DFT results

PBE gives cubic titanium hydride a cell volume V (Z = 4) of 86.49 Å³ and a volume per atom of 7.208 Å³.